Simulation summary

We ran DFT (PBE) on tantalum metal (space group Fm-3m) and found that its conventional cell volume is 75.32 Å³, its number of atoms in the cell is 4 and its volume per atom is 18.83 Å³. When MgBeZn2O4 (space group I-42m) is calculated with SevenNet-l3i5 (machine-learned potential), the unit-cell volume (16 atoms) is 172.1 Å³. We ran rVV10 on AlGaF6 (space group R-3) and found that its cell volume (hexagonal axes) is 270.8 Å³ and its number of formula units Z is 3. When Zn4S3Se (space group Pm) is calculated with DFT-LDA, the cell volume is 309.0 Å³ and the number of atoms in the cell is 16. When potassium aurate(III) (space group P21/c) is calculated with DFT (PBEsol), the conventional cell volume (8 atoms) is 127.7 Å³. When HfZrVTe6 (space group Cm) is calculated with PBE+D3(BJ), the unit cell volume is 487.0 Å³ and the number of atoms in the cell is 18. We ran r2SCAN meta-GGA on SrY2O4 (space group Pnma) and found that its cell volume is 409.4 Å³ and its number of atoms in the cell is 28. We ran r2SCAN+rVV10 on Ba5S4Br (space group Immm) and found that its conventional cell volume (20 atoms) is 658.0 Å³. When MgPtPd2 (space group P4/mmm) is calculated with vdW-DF-cx, the cell volume (4 atoms) is 60.40 Å³ and the volume per atom is 15.10 Å³. We ran HISS+SOC on SrZrP2O8 (space group P-3) and found that its volume of the unit cell is 167.8 Å³ and its number of formula units Z is 1. When SnSi11 (space group Cm) is calculated with PET-OMat-S (machine-learned potential), the unit cell volume is 515.1 Å³ and the number of atoms in the cell is 24. When Co2Cu5Al (space group Pmm2) is calculated with EAM (force field), the cell volume is 97.90 Å³ and the number of atoms in the cell is 8.